First-principles data

We ran DFT (r2SCAN) on Zr45Si29Ti20Mo6 glass (remark: a learned potential made the glass) and found that its Kubo–Greenwood electrical resistivity at 300 K is 201 uOhm cm.
We ran DFT (r2SCAN) on amorphous Al90Y10 (remark: a learned potential made the glass; some cells are partly ordered) and found that its Kubo–Greenwood electrical resistivity at 300 K is 55.9 uOhm cm.
When Ti56Zr32Al12 glass is calculated with DFT (r2SCAN) (remark: a learned potential made the glass; some cells are partly ordered), the Kubo–Greenwood electrical resistivity at 300 K is 180 uOhm cm.